Within r2SCAN, ordered Hg0.4Zn0.6S0.2Se0.8 in R3m, #160 (+2.4% biaxial strain parallel to (11-20)) is found to have an energy relative to the unstrained cell of 9.122 meV/atom and a mean in-plane stress, positive in tension of 2.454 GPa.